{"formula": "PbSiGe2", "sg": "C2/m", "xc": "r²SCAN", "conventional cell volume [Å³]": 417.3, "number of atoms in the cell": 16}
{"formula": "K2AgAs", "sg": "Cmcm", "xc": "SevenNet-l3i5 (machine-learned potential)", "conventional cell volume [Å³]": 494.4, "number of atoms in the cell": 16, "volume per atom [Å³]": 30.90}
{"formula": "ScMo2Fe9", "sg": "R-3m", "xc": "r²SCAN", "conventional cell volume (hexagonal axes) [Å³]": 477.0, "number of atoms in the cell": 36}
{"formula": "CsBa4Si5", "sg": "Cmcm", "xc": "r2SCAN+rVV10", "conventional cell volume [Å³]": 1288, "number of atoms in the cell": 40}
{"formula": "CdTe", "sg": "Pnma", "xc": "HSE06", "conventional cell volume (Z = 4) [Å³]": 291.3}
{"formula": "EuPO4", "sg": "P2_1/c", "xc": "AM05", "conventional cell volume (24 atoms) [Å³]": 287.3}
{"formula": "CoAl3", "sg": "P4/mmm", "xc": "PET-OMAD-S (machine-learned potential)", "conventional cell volume (Z = 1) [Å³]": 55.06}
{"formula": "FeCoB2", "sg": "P2_1/m", "xc": "r²SCAN", "conventional cell volume (Z = 2) [Å³]": 62.40}
{"formula": "ordered Mg0.5Zn0.5O", "sg": "Cmmm", "xc": "LDA", "conventional cell volume [Å³]": 194.3, "number of atoms in the cell": 16}
{"formula": "Pt3CuAl2", "sg": "P3m1", "xc": "r²SCAN", "conventional cell volume (6 atoms) [Å³]": 88.00}
{"formula": "CaHgPbSe3", "sg": "P-6", "xc": "PBE", "conventional cell volume (Z = 1) [Å³]": 219.9}
{"formula": "Fe3NiSb4", "sg": "P63/mmc", "xc": "r²SCAN", "conventional cell volume [Å³]": 287.4, "number of atoms in the cell": 16}